At the r²SCAN+rVV10 level, Tl₂AgNp₂Se₆ (space group P1̄, #2) shows an avg. Bader charge (Tl) of 0.59 e, an avg. Bader charge (Ag) of 0.44 e, an avg. Bader charge (Np) of 1.88 e and an avg. Bader charge (Se) of -0.90 e.
According to r2SCAN, Sr₂YHfO₆ (space group P2₁/c, #14) has a ρλ product along the least favorable axis of 58.3 ×10⁻¹⁶ Ω m² and a spin polarization of the current of -100 %.
According to PBEsol, TiPdB (space group P3̄m1, #164) has an elastic stiffness coefficient c33 of 369.1 GPa, an elastic stiffness coefficient c44 of 72.91 GPa, a free-carrier plasma energy averaged over all directions of 5.054 eV, an in-plane Drude plasma frequency of 6.051 eV, a Drude plasma energy ħω_p along the c axis of 1.843 eV and an orientation-averaged ρλ product of 11.20 10⁻¹⁶ Ω m².
As measured, LiAl (Fd-3m) has a formation enthalpy of -48.1 kJ/mol (298 K). According to BEEF-vdW, beta-LiAl (space group Fd-3m) has a formation enthalpy of -0.17 eV per atom.